DFT results

With r2SCAN with HSE06 band edges, we obtain for a native Ge interstitial in chalcopyrite CdGeP₂ (I4̄2d) (remark: further charges may be stable) a zero-phonon line (ZPL) for electron capture at q = +1 of 0.86 eV, a lattice relaxation energy for electron capture by the +1 charge state of 0.19 eV, an average phonon energy ⟨ħω⟩ for electron trapping at a defect of charge +1 of 25 meV, a configuration-coordinate crossing-point barrier for electron capture by the +1 charge state of 0.58 eV, an emission maximum assuming radiative electron capture by a center of charge +1 of 0.67 eV and an emission bandwidth at room temperature for electron capture by a center of charge +1 of 0.24 eV.
Calculations on ZnCdTeSe (I2₁2₁2₁) with r2SCAN+SOC (remark: The undoped crystal's own electrons and holes change the coefficient by 10 μV/K or more up to 10¹⁸ per cm³ at 900 K, and the second set's often at heavier doping and lower temperature too. Those values hang on the gap, and on giving electrons and holes the same relaxation time. r2SCAN usually makes a gap too narrow. HSE06 gives these bands a gap of 1.41 eV) yield a Seebeck coefficient at zero doping and 600 K with 1/τ(E) ∝ DOS(E) of -843 μV K⁻¹ and a Seebeck coefficient at zero doping and 900 K with 1/τ(E) ∝ DOS(E) of -563 μV K⁻¹.
With r2SCAN+rVV10, we obtain for Hf₂US₆ (C2/m) a U magnetic moment of 1.84 Bohr magnetons.
With r2SCAN with HSE06 band edges, we obtain for a Fe atom occupying a Sc lattice site in thortveitite-type Sc₂Ge₂O₇ (in the growth that favours it most) (remark: further charges may be stable; The perfect crystal gains by a distortion that a defect or a carrier set off in another calculation, so it is probably unstable at 0 K, and these numbers are for the undistorted form) a formation energy in the +3 charge state with the Fermi level at the valence band maximum of -2.76 eV, a formation energy in the +2 charge state with the Fermi level at the valence band maximum of -2.18 eV, a formation energy in the -1 charge state with the Fermi level at the valence band maximum of 4.41 eV and a formation energy in the -2 charge state with the Fermi level at the valence band maximum of 10.93 eV.
Calculations on Rh₄ZrSc₅ (P4/mmm) with r2SCAN yield a volume of 18.0 Å3/atom.
Calculations on In₉Ir₄Sc₁₁ (Cmmm) with r2SCAN yield a mean Bader charge on scandium atoms of 1.47 e, a mean Bader charge on iridium atoms of -2.00 e and a mean Bader charge on indium atoms of -0.90 e.
With HISS, we obtain for Y₄Te₃S₄ (C2/m) (+1.2% shear strain between [100] and [010]) a theoretical band gap of 2.39 eV.
With r2SCAN+U, we obtain for Mn₂Li₂Si₄O₁₁ (P1̄) a volume of 11.4 Å3/atom.
Calculations on CoSi₂(110)/Si(110) interface with Al substituted for Si (1.59×10¹⁴ per cm²) with r2SCAN (remark: the contact is strongly strained; an idealized interface; this method failed its lab check) yield an energy difference ΔE for Si-site substitution in bulk-like Si, measured from the main interface site of 1.24 eV, a relative energy when substituting for Si in the 5th Si atomic layer (main interface site = 0) of 1.12 eV, a substitutional impurity energy in the third atomic plane of silicon, referenced to the principal interface site of 0.94 eV, an E(Si site, 1st atomic layer of Si) − E(main interface site) of 0.32 eV, an E(Si site, 1st atomic layer of CoSi₂) − E(main interface site) of 0.00 eV and an energy at the Si site in the second atomic layer of CoSi₂ relative to the main interface site of 0.13 eV.
With r2SCAN, we obtain for Al₁₀Rh₂Sr (Cmcm) a shortest Rh–Al distance of 2.59 Å, a dNN(Al–Al) of 2.66 Å and a shortest Sr–Al distance of 3.21 Å.
With r2SCAN+rVV10, we obtain for LaZn(100)/Ta₃N₅(110) (remark: this method failed a lab check: work of separation) a work of separation of 2.28 J/m^2.
With r2SCAN+U+rVV10, we obtain for NiN₂H₆Br₂ (C2/m) a ΔEf of -0.56 eV per atom.
Calculations on an interstitial H atom in cotunnite HfO₂ (Pnma) with r2SCAN with HSE06 band edges yield a (-/+) charge transition level above the VBM of 3.85 eV and a (-/+) charge transition level below the CBM of 1.13 eV.
With r2SCAN, we obtain for Sn₅O₁₀P₂ (P1̄) a Sn-projected ⟨ωph⟩ of 125 cm^-1, a P-projected ⟨ωph⟩ of 628 cm^-1 and an O-projected ⟨ωph⟩ of 463 cm^-1.
Calculations on OsCs₄O₆ (R3̄c) with r2SCAN yield an energy above the hull (EAH) of 0.0 meV atom⁻¹, a cohesive energy of 4.08 eV per atom, a density ρ of 5.50 g/cc and a spin-orbit-corrected formation energy per atom of -1.542 eV per atom.
With r2SCAN+rVV10, we obtain for Ba3Sn2As4 (P21/c) a single-crystal elastic constant C46 of 9.6 GPa.
Calculations on NiNb₃ (Pm3̄n) with HSE06 (remark: doubtful: it includes the strain energy of another functional's geometry) yield a ΔEf of -0.05 eV per atom.
With r2SCAN, we obtain for FrTlI2 (R-3m) a ⟨ε∞⟩ of 3.597, a long-wavelength refractive index n∞ averaged over polarisation directions of 1.897 and a birefringence n∥ − n⊥ relative to the optic axis of -0.070.
With OFR2, we obtain for HfCa₆S₈ (Fm3̄m) a theoretical smallest valence-to-conduction band gap at the same k-point of 2.436 eV.
Calculations on Li4UO5 (I4/m) (+0.75% biaxial strain in the (001) plane) with rev-vdW-DF2 yield a volume of 10.1 Å3/atom.
Calculations on CrFe2 (P-3m1) with r2SCAN yield a Cr magnetic moment of -0.75 Bohr magnetons and a Fe magnetic moment of 2.55 Bohr magnetons.
Calculations on Ga₃Zr₅Sc (P6₃/mcm) with r2SCAN yield a Sc magnetic moment of 0.57 Bohr magnetons.
With HISS, we obtain for Mg2RuCu (P4/mmm) (+3% biaxial strain in the (110) plane, other dimensions held) a DOS within ~0.2 eV of EF of 0.323 states/eV per atom, an average Fermi velocity of 5.752 10⁵ m/s, an energy difference ΔE with respect to the unstrained lattice of 18.90 meV atom⁻¹ and a mean in-plane normal stress in the tension-positive convention of 6.354 GPa.
With r2SCAN+rVV10, we obtain for MgLi₃K₃Br₈ (R3̄m) a K-site Vzz of -1.95 ×10²¹ V/m², a quadrupole asymmetry parameter for potassium of 0.28, an absolute value of the nuclear quadrupole coupling constant of potassium of 2.84 MHz, a highest zero-field quadrupole resonance frequency of the K nuclei of 1.44 MHz, a Li-site Vzz of 0.017 ×10²¹ V/m² and a quadrupole asymmetry parameter for lithium of 0.36.